Formula  Symmetry  System  Method  Remark  Result
monoclinic ordered Hf$_{0.75}$Ti$_{0.25}$RhAs  #6  -  DFT (r2SCAN)  doubtful: the average over energy may be far from the value at the Fermi level itself, and can even change the other way  DOS near E$_{F}$ (about ±0.4 eV) 0.270 states/eV per atom
rhombohedral CaCs$_{4}$F$_{12}$Ni$_{3}$  #166  -  r2SCAN+U  -  bulk modulus B 52 GPa
tetragonal ordered Zr$_{2.5}$Ti$_{0.5}$Sn  #139  -  hybrid DFT (HSE06)  -  lowest Γ-point phonon frequency excluding acoustic modes (imaginary reported as negative) 23.20 1/cm
ThRhSn  P-62m  -  r2SCAN+rVV10, from the Fermi surface  -  mean free-carrier plasma frequency ω$_{pl}$ 2.16 eV
tetragonal ordered Sr$_{0.5}$Ca$_{0.5}$Cl$_{2}$  #123  1/1 SL  PET-MAD-S 1.6 (machine-learned potential)  -  volume per atom 26.7 Å^3/atom
trigonal SSeTi  #164  -  r2SCAN+rVV10  -  volume per atom 20.7 Å^3/atom
Ba3CaSn2  Ibam  -  DFT (r2SCAN)  -  V$_{zz}$(Ca) 0.42 ×10²¹ V/m²; Ca-site field-gradient asymmetry parameter 0.65; Ca NQCC (absolute value) 0.416 MHz; highest Ca NQR frequency 0.085 MHz; V$_{zz}$(Sn) 4.44 ×10²¹ V/m²; Sn-site field-gradient asymmetry parameter 0.14
monoclinic NaOsAsO6  C2, #5  -  DFT (r2SCAN)  -  minimum arsenic–oxygen bond distance d$_{min}$ 1.78 Å; minimum osmium–oxygen bond distance d$_{min}$ 1.84 Å; minimum sodium–oxygen bond distance d$_{min}$ 2.38 Å
LiTlNpSe3  Cmcm  237Np Mössbauer spectrum  r2SCAN+rVV10  -  δ$_{IS}$ (Np, rel. to NpAl$_{2}$) -1 mm/s
monoclinic Cl$_{6}$PuTl$_{3}$  #14  -  r2SCAN+U  -  energy above the convex hull 27 meV per atom; density 5.39 g/cm^3
Sr2ZrIrO6  P21/c  -  DFT (r2SCAN)  -  Sr 4d PDOS at E$_{F}$ (states/eV/Sr atom) 0.045; Zr 4d PDOS at E$_{F}$ (states/eV/Zr atom) 0.040; Ir 5d PDOS at E$_{F}$ (states/eV/Ir atom) 2.12; O 2p PDOS at E$_{F}$ (states/eV/O atom) 0.22
tetragonal Co$_{3}$Ga$_{16}$Y$_{4}$  #123  -  DFT (r2SCAN)  -  Y 4d PDOS at E$_{F}$ (states/eV/Y atom) 0.18; Co 3d PDOS at E$_{F}$ (states/eV/Co atom) 0.31; Ga 4s PDOS at E$_{F}$ (states/eV/Ga atom) 0.019; Ga 4p PDOS at E$_{F}$ (states/eV/Ga atom) 0.11
monoclinic As$_{2}$Na$_{3}$ScSe$_{6}$  #12  -  DFT (r2SCAN)  -  energy offset between the first and second valence bands 0.42 eV
α-O$_{3}$W  #129  [001], [100] shear strain component = +2.25%  DFT (r2SCAN)  -  ΔE vs. the undeformed cell 1.406 meV per atom; τ$_{shear}$ 1.398 GPa
tetragonal ordered ZnSn$_{0.5}$Ge$_{0.5}$P$_{2}$  #82  CB electrons  r2SCAN with spin–orbit coupling  -  thermoelectric power at 600 K and a carrier density of 1e+18 cm⁻³ -572 μV K⁻¹; thermoelectric power at 600 K and a carrier density of 1e+19 cm⁻³ -380 μV K⁻¹; thermoelectric power at 600 K and a carrier density of 1e+20 cm⁻³ -221 μV K⁻¹; thermoelectric power at 600 K and a carrier density of 1e+21 cm⁻³ -111 μV K⁻¹
trigonal NaYMgF6  P3, #143  temperature: 300  Boltzmann equation in PET-MAD, on a structure that the potential relaxed and DFT didn't  -  mean LTC at 300 K (phonon Boltzmann equation, machine-learned force field) 2.45 W m⁻¹ K⁻¹; MLIP-BTE lattice thermal conductivity κ$_{L}$ in the best-conducting direction at 300 K 2.46 W m⁻¹ K⁻¹; smallest principal value of the MLIP-based BTE lattice thermal conductivity tensor at 300 K 2.44 W m⁻¹ K⁻¹; ratio of largest to smallest principal lattice thermal conductivity at 300 K from the phonon Boltzmann equation with a machine-learnt potential 1.01; directionally averaged lattice thermal conductivity κ$_{L}$ of the isotopically pure crystal at 300 K from the phonon BTE with an ML potential 2.45 W m⁻¹ K⁻¹; MLIP-BTE average phonon linewidth normalized by frequency at 300 K 4.30 %
tetragonal GdSbZr  #139  -  r2SCAN+rVV10  -  bulk modulus B 85 GPa
Zr2Ir2BiAs  Pm  -  hybrid DFT (HSE06)  -  calculated direct band gap 0.84 eV; calculated band-gap energy (incl. SOC) 0.66 eV; calculated minimum direct band gap with spin-orbit coupling 0.66 eV
monoclinic ordered Cs$_{0.5}$Rb$_{0.5}$InCl$_{2}$  #10  -  r2SCAN+rVV10  -  number of 5p electrons per cesium atom in filled states 6.0; occupied Cs 5p band center relative to the valence band maximum -7.62 eV; number of 4p electrons per rubidium atom in filled states 6.0; occupied Rb 4p band center relative to the valence band maximum -10.26 eV; number of 5s electrons per indium atom in filled states 1.9; occupied In 5s band center relative to the valence band maximum -2.26 eV
orthorhombic Co$_{6}$Fe$_{5}$Mn  #71  neutral vacant iron site (Va$_{Fe}$) (site 2 of 3), simulation box of 24 atoms  DFT-PBEsol  -  DOS near E$_{F}$ (about ±0.4 eV) 0.680 states/eV per atom; DOS spin polarization near E$_{F}$ -10.45 %; total magnetic moment per cell 49.74 μ_B; maximum site-projected spin moment 2.881 μ_B
1T-NbTe$_{2}$  #164  ε_[1$\bar{1}$00] = -0.5%, uniaxial  SCAN  -  DOS near E$_{F}$ (about ±0.2 eV) 0.632 states/eV per atom; avg. Fermi velocity v$_{F}$ 4.581 10⁵ m/s
CaAuAs  P63/mmc  -  DFT (r2SCAN)  -  CIELAB lightness L* 75; CIE a* -1; colour coordinate b* 5; C* 5
hexagonal HfPtSi  #189  -  DFT (r2SCAN)  -  ΔE$_{f}$ -1.12 eV per atom
orthorhombic AlGa$_{4}$In$_{2}$N$_{7}$  #44  -  PET-OMAD-S+D3(BJ) (machine-learned potential)  -  lowest Γ-point phonon frequency excluding acoustic modes (imaginary reported as negative) 70.78 1/cm
rhombohedral GeMn$_{2}$O$_{6}$Zn  #146  -  r2SCAN+U and HSE06  -  maximum longitudinal piezoelectric modulus e 1.10 C m⁻²; highest longitudinal piezoelectric charge constant d 5.3 pC/N; maximum shear piezoelectric coefficient d 9.1 pC/N; absolute value of the hydrostatic piezoelectric charge coefficient 5.7 pC/N; largest longitudinal piezoelectric voltage constant 37.5 mV m/N; largest squared thickness coupling factor 3.2 %
tetragonal LuY$_{4}$  #87  -  DFT (r2SCAN)  -  ρλ along the c-axis 10.43 10⁻¹⁶ Ω m²
orthorhombic AuCuGaPd  #47  -  DFT (r2SCAN)  -  N(E$_{F}$) 0.43 per eV per atom
Ti2RhNi  P4/mmm  -  PET-OMat-S (machine-learned potential)  -  volume per atom 14.3 Å^3/atom
tetragonal AgB$_{2}$Ir$_{2}$  #139  -  DFT (r2SCAN)  -  CIELAB lightness L* 81; CIE a* 2; colour coordinate b* -2; C* 2
palmierite-type Ba$_{3}$Nb$_{2}$O$_{8}$  -  -1% (10$\bar{1}$0) biaxial strain  DFT-PBEsol  -  lowest Γ-point phonon frequency excluding acoustic modes (imaginary reported as negative) -60.00 1/cm; orientationally averaged electronic relative permittivity ε$_{r}$,∞ 3.906; long-wavelength refractive index n$_{∞}$ averaged over polarisation directions 1.976
triclinic Cl$_{8}$CsPb$_{2}$Ti  #2  -  r2SCAN+U+rVV10  -  magnitude of the Ti spin magnetic moment with spin-orbit coupling 0.83 μ_B; total spin magnetic moment with spin-orbit coupling 1.00 μB per formula unit
orthorhombic BaCaV2O7 (101) surface  Pnma, #62  terminated by a half layer of O over O, VO, O, BaVO2, a half layer of O and O  DFT (r2SCAN)  -  filled surface-state position with respect to the VB maximum 1.70 eV; onset of empty surface states below the bulk CB edge 0.21 eV; directionally averaged tensile surface stress 0.4 N/m